DFT results

1. A15 Ta₃Au: LDA+SOC mean density of states in a window of roughly ±0.4 eV centred on EF 1.073 states/eV per atom
2. K₄La₃InO₈ [R-3m, rhombohedral]: r2SCAN meta-GGA electron density-of-states effective mass 0.42 m_e, Nc at room temperature 6.9e+18 cm⁻³, ΔE to next CB 1.38 eV, hole mass 2.2 m_e, hole DOS mass mdh 4.4 m_e, NV (300 K) 2.3e+20 cm⁻³
3. Cu (001) on pseudobrookite-type Ta₃N₅ (011): r2SCAN+rVV10 with HSE06 band edges Schottky barrier to the conduction band 0.13 eV
4. FeCo₂Pd₆ [C2/m, monoclinic]: r2SCAN meta-GGA Fe magnetic moment 3.34 μ_B, Co magnetic moment 2.22 μ_B
5. La₂Ir₄Ge₃As [P-4m2, tetragonal]: r2SCAN meta-GGA C_abs/V of a small sphere in water (400–700 nm) 16 μm²/μm³, C_abs/V of a small sphere in water (700–1350 nm) 5.8 μm²/μm³
6. La₄RhSn₈ [Pmm2, orthorhombic]: r2SCAN meta-GGA electronic DOS at the Fermi energy 0.51 per eV per atom
7. LaZrNi₂ [P4/mmm, tetragonal]: r2SCAN meta-GGA unscreened Drude plasma energy 4.94 eV, lowest bare plasma energy over all polarisations 3.89 eV, energy of the lowest-lying plasmon 11.51 eV, quasi-static Q_LSPR (−ε1/ε2) at 633 nm 0.02, opaque-surface solar absorptance α_sol 41 %, daylight transmittance of a 10 nm film 27 %
8. HfZr2Pd [P4/nmm]: r2SCAN, from the Fermi surface average plasma frequency 3.86 eV